Computed values

Calculations on Ba4Ir3O10 (P21/c) with HSE06 hybrid DFT yield an electron effective mass along the lightest direction of 1.6 m_0, a largest eigenvalue of the electron effective-mass tensor of 24 m_0, an n-type DOS effective mass of 4.4 m_0, an effective density of states in the conduction band at 300 K of 2.3e+20 cm⁻³, a valence-band hole effective mass of 2.2 m_0 and a smallest principal hole effective mass of 0.96 m_0.